When ordered In₀.₅Ga₀.₅AlO₃ (space group C2/c) is calculated with PBEsol, with HSE06's band energies, the hole density-of-states effective mass (HSE06 bands) is 3.14 m_0 and the electron mobility weighted by the density-of-states effective mass to the power 3/2 is 26 cm²/Vs.